{"compound": "orthorhombic MnAg₅", "space_group": "Cmmm, #65", "method": "HSE", "remark": "another spin order may be lower", "M_tot per f.u. [μB]": 4.67}
{"compound": "lead vanadate fluorapatite (Pb₅V₃O₁₂F)", "method": "r²SCAN", "magnetic moment [μB/formula unit]": 0.00}
{"compound": "Fe4Pt5Zn", "space_group": "P4/mmm", "method": "r²SCAN", "total spin moment [μB per formula unit]": 14.47}
{"compound": "manganese aluminate spinel", "space_group": "Fd3̄m, #227", "method": "r²SCAN", "remark": "not the ground state", "M_tot per f.u. [μB]": 5.00}
{"compound": "Mn2TiS4", "space_group": "Cm", "method": "HSE", "remark": "other calculations of this phase find no net moment", "net magnetic moment [μB/formula unit]": 5.94}
{"compound": "monoclinic La₂MgPtSe₅", "space_group": "P2₁, #4", "method": "r²SCAN+rVV10", "magnetic moment [μB/formula unit]": 0.00}
{"compound": "rhombohedral Hf₂ZrFe₉", "space_group": "R3̄m, #166", "method": "r²SCAN", "M_tot per f.u. [μB]": 18.04}
{"compound": "A15 Cr3Ga", "space_group": "Pm-3n", "method": "PBE0", "remark": "in its own antiferromagnetic order", "total spin moment [μB per formula unit]": 0.00}
{"compound": "Pb4MoWCr2O12", "space_group": "I4/mmm", "method": "HSEsol", "remark": "not the ground state; doubtful", "total spin moment [μB per formula unit]": 5.10}
{"compound": "ScNi2Ge3", "space_group": "I4/mmm", "method": "r²SCAN", "net magnetic moment [μB per formula unit]": 0.00}
{"compound": "Sc5CS4", "space_group": "C2/m", "method": "r²SCAN", "magnetic moment per formula unit [μB]": 0.00}
{"compound": "monoclinic UHfNb₂C₄", "space_group": "P2/m, #10", "method": "r²SCAN", "magnetic moment [μB per formula unit]": 0.00}
{"compound": "Sc2CS", "space_group": "R-3m", "method": "r²SCAN", "net magnetic moment [μB/formula unit]": 0.00}
{"compound": "rhombohedral TlInSe₂ (thallium indium diselenide)", "space_group": "R3̄m, #166", "method": "r²SCAN+rVV10", "total magnetic moment [μB/formula unit]": 0.00}
{"compound": "tetragonal Sc₆Co₃NiZn₂", "space_group": "I4mm, #107", "method": "PBEsol+SOC", "remark": "another spin order may be lower", "magnetic moment [μB per formula unit]": 0.62}
{"compound": "tetragonal Pt₃Ni₂Au", "space_group": "P4/mmm, #123", "method": "PBEsol+SOC", "total spin moment [μB/formula unit]": 1.82}
{"compound": "orthorhombic BaVS₃ (barium vanadium sulfide)", "space_group": "Cmc2₁, #36", "method": "r²SCAN", "remark": "doubtful: this method may have relaxed the cell to another structure than the given one; other calculations of this phase find no net moment", "net moment [μB/formula unit]": 1.0}
{"compound": "orthorhombic LiBa₂AuSb₂", "space_group": "Pmmn, #59", "method": "r²SCAN+rVV10", "total magnetic moment [μB per formula unit]": 0.00}
{"compound": "hexagonal Nb₂RuB₆", "space_group": "P6/mmm, #191", "method": "r²SCAN", "magnetic moment [μB per formula unit]": 0.00}
{"compound": "tetragonal Ca₄Pt₂FeNiN₂", "space_group": "I4/mmm, #139", "method": "r²SCAN+rVV10", "remark": "another spin order may be lower", "net magnetic moment [μB per formula unit]": 2.00}
{"compound": "MgIn2Ru3Co6C3", "space_group": "C2/m", "method": "HISS", "remark": "another spin order may be lower", "net moment [μB/formula unit]": 7.86}
{"compound": "AgScMoO5", "space_group": "P-4", "method": "r²SCAN", "magnetic moment per formula unit [μB]": 0.00}
{"compound": "chalcopyrite lithium gallium selenide", "method": "r²SCAN", "M_tot per f.u. [μB]": 0.00}
{"compound": "tetragonal Tb₄Bi₃Te", "space_group": "I4/mmm, #139", "method": "r²SCAN+rVV10", "remark": "4f moments left out", "net moment per formula unit [μB]": 0.00}
{"compound": "rhombohedral KNb₂CS₂", "space_group": "R3̄m, #166", "method": "r²SCAN", "total magnetic moment [μB/formula unit]": 0.00}
{"compound": "orthorhombic La₂HfO₅", "space_group": "Cmcm, #63", "method": "GGA-PBE", "total spin moment [μB per formula unit]": 0.00}
{"compound": "rhombohedral MgLa₂MoO₆", "space_group": "R3̄, #148", "method": "WC", "remark": "another spin order may be lower", "net magnetic moment [μB/formula unit]": 2.0}
{"compound": "Ca2TiF6", "space_group": "P-31m", "method": "r²SCAN+U", "remark": "the magnetic order is undecided", "magnetic moment per formula unit [μB]": 2.00}
{"compound": "B1 silicon carbide", "method": "r²SCAN", "net moment per formula unit [μB]": 0.00}
{"compound": "orthorhombic SrCu₃O₄", "space_group": "Cmmm, #65", "method": "GGA-PBEsol", "magnetic moment [μB/formula unit]": 0.36}
{"compound": "rhombohedral La₂MgN", "space_group": "R3m, #160", "method": "r²SCAN+rVV10", "net moment [μB/formula unit]": 0.74}
{"compound": "orthorhombic EuNiGa₄", "space_group": "Cmcm, #63", "method": "r²SCAN", "total spin moment per formula unit [μB]": 0.00}